First-principles data

crystal & space group & system & method & remark & result \\
\hline
orthorhombic BaMgMnTe$_3$ & Cmcm & calculated at 300 K & r²SCAN+rVV10 & - & cubic forces at classical thermal displacements percent of harmonic 22; four phonon percent of heat carrying phonons scattering 11; tunnelling percent of conductivity 12 \\
tetragonal CoNi$_2$Ga & P4/mmm & - & hybrid DFT (HSE06) & doubtful & lowest optical phonon at the zone centre (negative if imaginary) 180.0 cm⁻¹ \\
BaRu(BO3)2 & R-3 & - & DFT (r2SCAN) & has imaginary modes & most imaginary phonon frequency -229 cm-1; highest phonon frequency 1341 cm-1; highest longitudinal phonon frequency at gamma 1341 cm-1 \\
hexagonal SrPd$_4$In$_6$ & P-6m2 & - & DFT (r2SCAN) & - & states at the Fermi level per eV per atom of its element (Sr 4d) 0.35; states at the Fermi level per eV per atom of its element (Pd 4d) 0.21; states at the Fermi level per eV per atom of its element (In 5s) 0.078; states at the Fermi level per eV per atom of its element (In 5p) 0.29 \\
VNi5Cu2 & I4/mmm & - & DFT (r2SCAN) & - & magnetic moment 0.00 μB/atom \\
orthorhombic SrCaCrF$_7$ & Pnma & - & r²SCAN+U & - & mean Bader basin volume (Sr) 16.8 Å³; mean Bader basin volume (Ca) 11.7 Å³; mean Bader basin volume (Cr) 7.4 Å³; mean Bader basin volume (F) 15.2 Å³ \\
rhombohedral CaPd(BO$_3$)$_2$ & R-3 & - & DFT (r2SCAN) & - & nearest neighbours (B–O) 1.37 Å; nearest neighbours (Pd–O) 2.00 Å; nearest neighbours (Ca–O) 2.35 Å \\
Y2Mn3Al & R-3m & - & r²SCAN+SOC & - & magnetic anisotropy constant 0.43 MJ/m³; magnetic anisotropy energy 0.11 meV per magnetic atom \\